Ga2Se2Te (I41md) | B3PW91 | volume of the conventional unit cell (Z = 4) 594.3 Å³
TaScO4 (I-4m2) | PBE | unit cell volume 159.7 Å³ | number of formula units Z 2 | volume per atom 13.31 Å³